DFT results

1. tetragonal Hg3SeTe2 [I-4m2], -1.5% uniaxial strain along [100]: r²SCAN cell length c 19.38 Å, crystal density 7.770 g/cm³, average nearest-neighbor distance ⟨d_NN⟩ 2.768 Å, minimum first-shell coordination distance d_min of Te 2.825 Å, distance from tellurium to the furthest atom in its first coordination sphere 2.830 Å, avg. transverse strain ε_T 0.546 %